{"formula": "α-CeIr2Si2", "case": "(001) face", "xc": "learned potential, on a structure that it relaxed and DFT didn't", "ΔE_N* (MLFF energy and relaxation, not DFT-relaxed) [eV]": -1.41, "ΔE_O* (MLFF energy and relaxation, not DFT-relaxed) [eV]": -2.30, "ΔΔE_ads(N − O) with both relaxation and energies from a machine-learning interatomic potential and no DFT relaxation [eV]": 0.89}